| Crystal | Space group | Method | Result |
|---|---|---|---|
| intermetallic Pd₃Cu₃Sn₂ | #160 | DFT-PBEsol | cell volume (hexagonal axes, 24 atoms) 357.0 Å³; volume per atom 14.87 Å³ |
| lanthanum yttrium lutetium oxide LaY₂LuO₆ | #156 | DFT-HSE06 | unit cell volume (Z = 1) 140.0 Å³; volume per atom 14.00 Å³ |
| Bi2 S1 Te2 | #160 | PBE+D3(BJ) | conventional cell volume (hexagonal axes, Z = 3) 458.1 Å³ |
| cesium potassium mercury germanide CsKHgGe | #40 | r2SCAN+rVV10 | cell volume 584.2 Å³; number of formula units Z 4 |
| TiNbCrN3 | P-3m1 | DFT (LDA) | cell volume 111.9 Å³; number of formula units Z 2 |
| Hg1 S2 Se3 Zn4 | #160 | DFT-r2SCAN | volume of the unit cell (hexagonal axes) 680.4 Å³; number of formula units Z 3; volume per atom 22.68 Å³ |
| CaPdP | P63/mmc | DFT-PBEsol | cell volume V 116.7 Å³; number of formula units Z 2; volume per atom 19.45 Å³ |
| strontium tungsten oxide Sr₅W₃O₁₄ | #9 | DFT-HSE06 | unit cell volume 1265 Å³; number of atoms in the cell 88 |
| intermetallic Ta₂CrRu | #225 | DFT-r2SCAN | conventional cell volume 242.2 Å³; number of atoms in the cell 16 |
| zirconium tungsten selenide Zr₃WSe₆ | #148 | N12 | cell volume (hexagonal axes, 30 atoms) 621.9 Å³ |
| Ge2 Pt3 Si1 Ti3 | #156 | PET-OMat-S (machine-learned potential) | unit-cell volume 158.6 Å³; number of formula units Z 1; volume per atom 17.62 Å³ |
| O7 Se2 Tl2 | #15 | r2SCAN+rVV10 | cell volume V 751.5 Å³; number of formula units Z 4 |